* triclinic C11H11CuN3O8 (P-1): r²SCAN+rVV10 E_above_hull 289 meV/atom, cohesive energy 4.89 eV atom⁻¹, mass density 1.93 g/cm³
* rhombohedral MoLa3O6 (R-3), absolute temperature 600 K: r²SCAN+U lattice thermal conductivity κL of an individual 100 nm crystallite along the a axis 2.7 W m-1 K-1, κL along b in a single 100 nm grain 2.7 W m-1 K-1, κL along c in a single 100 nm grain 1.9 W m-1 K-1